Calculated properties

According to DFT (r2SCAN), Zr3Hf2Si3B (P63/mcm) has a unit cell volume (Z = 2) of 309.4 Å³.
According to r2SCAN+rVV10, RbTlSb2Te4 (R-3m) has a unit cell volume (hexagonal axes) of 1682 Å³ and a number of formula units Z of 6.
According to rev-vdW-DF2, BiSbSSeTe (C2/m) has a unit cell volume (Z = 4) of 579.3 Å³ and a volume per atom of 28.97 Å³.
At the DFT (r2SCAN) level, AgAuZrHf (P4mm) shows a unit cell volume (4 atoms) of 78.44 Å³ and a volume per atom of 19.61 Å³.
According to SevenNet-0 (machine-learned potential), rock-salt calcium oxide (Fm-3m) has a unit cell volume of 113.3 Å³ and a number of formula units Z of 4.
At the PET-MAD-S 1.6 (machine-learned potential) level, Ba4N4ClF (C2) shows a unit cell volume (Z = 2) of 452.3 Å³.
At the hybrid DFT (HSE06) level, AgAuY2 (Amm2) shows a unit cell volume of 195.2 Å³, a number of atoms in the cell of 8 and a volume per atom of 24.41 Å³.
According to PBE+U, NiNaRbO2 (C2/m) has a unit cell volume of 343.4 Å³ and a number of formula units Z of 4.